First-principles data

According to r2SCAN+rVV10, triclinic As1 Te1 (No. 2) has an average on-site harmonic force constant for arsenic of 129 N/m and an average on-site harmonic force constant for tellurium of 89 N/m. According to r2SCAN, triclinic B2 Cu1 O16 S4 (No. 2) has an average on-site harmonic force constant for copper of 197 N/m, an average on-site harmonic force constant for boron of 470 N/m, an average on-site harmonic force constant for sulfur of 1263 N/m and an average on-site harmonic force constant for oxygen of 418 N/m. At the r2SCAN level, Ti3TaN4 (Pm-3m) shows an average on-site harmonic force constant for titanium of 158 N/m, an average on-site harmonic force constant for tantalum of 232 N/m and an average on-site harmonic force constant for nitrogen of 235 N/m. According to r2SCAN, KEuPdO3 (C2/m) has an average on-site harmonic force constant for potassium of 46 N/m, an average on-site harmonic force constant for europium of 174 N/m, an average on-site harmonic force constant for palladium of 340 N/m and an average on-site harmonic force constant for oxygen of 147 N/m. At the r2SCAN level, tetragonal Pt4 Sb4 Zr3 (No. 121) shows an average on-site harmonic force constant for zirconium of 207 N/m, an average on-site harmonic force constant for platinum of 169 N/m and an average on-site harmonic force constant for antimony of 157 N/m. According to r2SCAN+rVV10, cubic BaCl2 (No. 225) has an average on-site harmonic force constant for barium of 71 N/m and an average on-site harmonic force constant for chlorine of 47 N/m. At the r2SCAN level, Ga2Si2O7 (P21/c) shows an average on-site harmonic force constant for gallium of 320 N/m, an average on-site harmonic force constant for silicon of 745 N/m and an average on-site harmonic force constant for oxygen of 346 N/m. At the r2SCAN+rVV10 level, MgSnTe2 (P3m1) shows an average on-site harmonic force constant for magnesium of 74 N/m, an average on-site harmonic force constant for tin of 59 N/m and an average on-site harmonic force constant for tellurium of 76 N/m. At the r2SCAN level, orthorhombic F4 Pd1 (No. 43) shows an average on-site harmonic force constant for palladium of 691 N/m and an average on-site harmonic force constant for fluorine of 168 N/m. According to r2SCAN, tetragonal Ge2 Rh2 Y1 (No. 139) has an average on-site harmonic force constant for yttrium of 76 N/m, an average on-site harmonic force constant for rhodium of 199 N/m and an average on-site harmonic force constant for germanium of 184 N/m. At the r2SCAN level, monoclinic Ag2 Mn3 S6 (No. 12) shows an average on-site harmonic force constant for silver of 49 N/m, an average on-site harmonic force constant for manganese of 145 N/m and an average on-site harmonic force constant for sulfur of 100 N/m. According to r2SCAN+U, monoclinic Fe1 Li4 O6 Sb1 (No. 5) has an average on-site harmonic force constant for lithium of 49 N/m, an average on-site harmonic force constant for iron of 273 N/m, an average on-site harmonic force constant for antimony of 629 N/m and an average on-site harmonic force constant for oxygen of 200 N/m. At the r2SCAN level, orthorhombic Hf1 Mn1 Si1 (No. 62) shows an average on-site harmonic force constant for hafnium of 187 N/m, an average on-site harmonic force constant for manganese of 166 N/m and an average on-site harmonic force constant for silicon of 196 N/m. At the r2SCAN level, monoclinic B1 Cu2 S3 (No. 9) shows an average on-site harmonic force constant for copper of 99 N/m, an average on-site harmonic force constant for boron of 203 N/m and an average on-site harmonic force constant for sulfur of 202 N/m. According to r2SCAN, melilite-type Ba2ZnGe2OS6 has an average on-site harmonic force constant for barium of 76 N/m, an average on-site harmonic force constant for zinc of 102 N/m, an average on-site harmonic force constant for germanium of 309 N/m, an average on-site harmonic force constant for oxygen of 196 N/m and an average on-site harmonic force constant for sulfur of 130 N/m. At the r2SCAN+rVV10 level, cubic Na3Sb shows an average on-site harmonic force constant for sodium of 29 N/m and an average on-site harmonic force constant for antimony of 53 N/m. At the r2SCAN level, monoclinic Al2 Mg2 N4 Sr1 (No. 8) shows an average on-site harmonic force constant for strontium of 109 N/m, an average on-site harmonic force constant for magnesium of 211 N/m, an average on-site harmonic force constant for aluminum of 310 N/m and an average on-site harmonic force constant for nitrogen of 248 N/m. According to r2SCAN, hexagonal C1 Ca1 F1 O3 Rb1 (No. 189) has an average on-site harmonic force constant for rubidium of 35 N/m, an average on-site harmonic force constant for calcium of 158 N/m, an average on-site harmonic force constant for carbon of 898 N/m, an average on-site harmonic force constant for oxygen of 381 N/m and an average on-site harmonic force constant for fluorine of 70 N/m. According to r2SCAN, tetragonal Ba2 Cu1 F2 O2 (No. 139) has an average on-site harmonic force constant for barium of 113 N/m, an average on-site harmonic force constant for copper of 210 N/m, an average on-site harmonic force constant for oxygen of 134 N/m and an average on-site harmonic force constant for fluorine of 37 N/m. According to r2SCAN+U, monoclinic Mn1 Nb1 O6 V1 (No. 8) has an average on-site harmonic force constant for manganese of 109 N/m, an average on-site harmonic force constant for niobium of 609 N/m, an average on-site harmonic force constant for vanadium of 551 N/m and an average on-site harmonic force constant for oxygen of 232 N/m. According to r2SCAN, monoclinic Ca2 Ho1 O6 Ta1 (No. 14) has an average on-site harmonic force constant for calcium of 120 N/m, an average on-site harmonic force constant for holmium of 267 N/m, an average on-site harmonic force constant for tantalum of 479 N/m and an average on-site harmonic force constant for oxygen of 188 N/m. According to r2SCAN+rVV10, La2GeI2 (R-3m) has an average on-site harmonic force constant for lanthanum of 99 N/m, an average on-site harmonic force constant for germanium of 85 N/m and an average on-site harmonic force constant for iodine of 45 N/m. According to r2SCAN+U, cubic Co1 Cs2 F6 (No. 225) has an average on-site harmonic force constant for cesium of 34 N/m, an average on-site harmonic force constant for cobalt of 724 N/m and an average on-site harmonic force constant for fluorine of 135 N/m. At the r2SCAN level, hexagonal S8 Ta5 (No. 194) shows an average on-site harmonic force constant for tantalum of 294 N/m and an average on-site harmonic force constant for sulfur of 193 N/m. At the r2SCAN level, La2CuN2F2 (I4/mmm) shows an average on-site harmonic force constant for lanthanum of 154 N/m, an average on-site harmonic force constant for copper of 172 N/m, an average on-site harmonic force constant for nitrogen of 126 N/m and an average on-site harmonic force constant for fluorine of 65 N/m. At the r2SCAN level, Ruddlesden-Popper SrSm2Al2O7 shows an average on-site harmonic force constant for strontium of 135 N/m, an average on-site harmonic force constant for samarium of 243 N/m, an average on-site harmonic force constant for aluminum of 338 N/m and an average on-site harmonic force constant for oxygen of 210 N/m. According to r2SCAN, hexagonal Cu1 Ge1 Nd3 S7 (No. 173) has an average on-site harmonic force constant for neodymium of 119 N/m, an average on-site harmonic force constant for copper of 99 N/m, an average on-site harmonic force constant for germanium of 270 N/m and an average on-site harmonic force constant for sulfur of 128 N/m. At the r2SCAN+U level, Bi3CoO7 (Ama2) shows an average on-site harmonic force constant for bismuth of 242 N/m, an average on-site harmonic force constant for cobalt of 360 N/m and an average on-site harmonic force constant for oxygen of 159 N/m. At the r2SCAN+U level, rhombohedral Bi1 Fe2 O6 Sc1 (No. 146) shows an average on-site harmonic force constant for bismuth of 182 N/m, an average on-site harmonic force constant for iron of 234 N/m, an average on-site harmonic force constant for scandium of 210 N/m and an average on-site harmonic force constant for oxygen of 164 N/m. According to r2SCAN, hexagonal Cu4 Hf3 Si2 (No. 189) has an average on-site harmonic force constant for hafnium of 179 N/m, an average on-site harmonic force constant for copper of 121 N/m and an average on-site harmonic force constant for silicon of 197 N/m. At the r2SCAN level, orthorhombic B1 Li3 S3 (No. 62) shows an average on-site harmonic force constant for lithium of 40 N/m, an average on-site harmonic force constant for boron of 293 N/m and an average on-site harmonic force constant for sulfur of 156 N/m. According to r2SCAN, rhombohedral La4 O12 Ti3 (No. 148) has an average on-site harmonic force constant for lanthanum of 175 N/m, an average on-site harmonic force constant for titanium of 357 N/m and an average on-site harmonic force constant for oxygen of 173 N/m.